Calculated properties

DFT (PBEsol) predicts that In2BSbAs2 (Imm2) has a cell volume (12 atoms) of 291.2 Å³. r2SCAN meta-GGA gives rhombohedral CdZnS2 (#160) a unit cell volume (hexagonal axes) of 268.7 Å³ and a number of formula units Z of 3. DFT (PBE) gives orthorhombic sodium iron trifluoride (#63) a volume of the conventional unit cell of 245.6 Å³ and a number of formula units Z of 4. PBE+U predicts that xenotime-type gadolinium orthoarsenate has a unit cell volume (24 atoms) of 338.2 Å³. PET-OMat-S (machine-learned potential) gives monoclinic AgCuSnTe3 (#11) a unit cell volume (12 atoms) of 327.5 Å³ and a volume per atom of 27.29 Å³. DFT (PBE) predicts that tetragonal tin(II) fluoride (#92) (remark: doubtful) has a cell volume V (Z = 4) of 239.9 Å³. r2SCAN meta-GGA predicts that monoclinic lithium ruthenate (#12) has a unit cell volume of 211.4 Å³, a number of formula units Z of 4 and a volume per atom of 8.810 Å³. DFT-LDA gives tetragonal NiCu2 (#139) a unit-cell volume of 64.12 Å³ and a number of atoms in the cell of 6. r2SCAN meta-GGA gives cubic K2YNpO6 (#225) a cell volume of 618.8 Å³, a number of atoms in the cell of 40 and a volume per atom of 15.47 Å³. DFT-LDA predicts that Fe2CoNi (P2/m) has a cell volume (Z = 1) of 40.60 Å³ and a volume per atom of 10.15 Å³. HSE06 hybrid DFT gives SrCa2WN4 (Pbca) a cell volume (64 atoms) of 1068 Å³. r2SCAN meta-GGA gives monoclinic PtAg3 (#12) a unit-cell volume (8 atoms) of 133.0 Å³.